Crystal & Space group & Theory & Result \\
\hline
In1 La1 S3 & P21/m, no. 11 & r2SCAN & conventional cell volume 239.8 Å³; number of formula units Z 2 \\
Nb6Co7 mu phase & - & PET-OMat-S (machine-learned potential) & conventional cell volume (hexagonal axes, 39 atoms) 537.0 Å³ \\
Pt2 Y1 Zr1 & P4/mmm, no. 123 & PBEsol & conventional cell volume (4 atoms) 78.03 Å³ \\
Co1 Nb1 O8 Sr4 & Cmmm, no. 65 & r2SCAN & conventional cell volume 374.9 Å³; number of formula units Z 2 \\